inverse spinel Mg2SnO4 (space group Imma, #74)
functional: DFT-PBE
volume of the conventional unit cell: 334.2 Å³
number of formula units Z: 4

CrB2O6 (space group Ibam, #72)
functional: DFT-r2SCAN
volume of the conventional unit cell: 381.2 Å³
number of formula units Z: 4